{"formula": "monoclinic GaB3N3As", "sg": "Cm", "case": "under an applied pressure of 2 GPa", "xc": "LDA", "computed E_g^dir [eV]": 0.484}
{"formula": "trigonal GeSi3", "sg": "P3m1", "xc": "GW (G0W0 from PBE)", "computed E_g^dir [eV]": 1.316}
{"formula": "orthorhombic Nb2O5", "sg": "Pmmn", "case": "uniaxial [001] strain of +2%, laterally clamped", "xc": "PBEsol", "computed E_g^dir [eV]": 3.021, "measured": "unstrained Nb2O5 (orthorhombic, Pbam): band gap 3.5 eV"}
{"formula": "MgS", "case": "thin (001)-oriented layer, thickness ≈ 10 Å", "xc": "PBEsol", "computed E_g^dir [eV]": 3.160}
{"formula": "trigonal Ga2ScN3", "sg": "P3m1", "xc": "GW (G0W0 from PBE)", "computed E_g^dir [eV]": 3.100}
{"formula": "GaAs", "case": "(110) slab, slab thickness = 8.2 Å", "xc": "HSE06@PBE", "computed E_g^dir [eV]": 1.742, "measured": "bulk GaAs (sphalerite, F-43m): band gap 1.42 eV (298 K)"}
{"formula": "monoclinic PtPdSe4", "sg": "P21/c", "xc": "PBE0@PBE", "computed E_g^dir [eV]": 1.940}
{"formula": "tetragonal SnSi4Ge5", "sg": "I-4", "xc": "HSE06@PBE", "computed E_g^dir [eV]": 1.758}
{"formula": "cubic TlCl", "sg": "Fm-3m", "xc": "r2SCAN", "computed E_g^dir [eV]": 2.716, "measured": "TlCl (Pm-3m): smallest direct gap 3.42 eV"}
{"formula": "cubic HfNiGe", "sg": "F-43m", "case": "under biaxial strain of -1.2% in the (001) plane", "xc": "HSE03", "remark": "doubtful: the run may have ended in a false, metastable or unconverged electronic or spin state", "computed E_g^dir [eV]": 1.463}
{"formula": "cristobalite-like BAsO4", "case": "uniaxially strained by +2% along [110]", "xc": "PBE0@PBE", "computed E_g^dir [eV]": 7.473}
{"formula": "beta-Si3N4", "case": "(0001)-plane biaxial strain: -2.4%, cell clamped out of plane", "xc": "r2SCAN", "computed E_g^dir [eV]": 5.111, "measured": "unstrained Si3N4 (c (cubic), Fd-3m): band gap 4.8 eV"}